{"compound": "α-MoO3", "method": "r2SCAN+rVV10", "mean on site force constant (Mo) [N/m]": 757, "mean on site force constant (O) [N/m]": 278}
{"compound": "AgInTiS3", "space_group": "Cmcm", "system": "(010) surface, 22.7 Å film", "method": "HISS", "calculated band gap [eV]": 0.50}
{"compound": "tetragonal In2TeSe4", "space_group": "I4/m, #87", "system": "Ni replacing Te (Ni_Te), defect formation energy minimized over growth conditions", "method": "r2SCAN+rVV10 with HSE06 band edges", "remark": "further charges may be stable", "formation energy with Fermi level in mid gap [eV]": 1.01}
{"compound": "monoclinic InRb2SbTe4", "space_group": "P2/m, #10", "method": "PET-MAD-S 1.6 (machine-learned potential)", "lowest optical phonon at the zone centre (negative if imaginary) [cm⁻¹]": 35.87}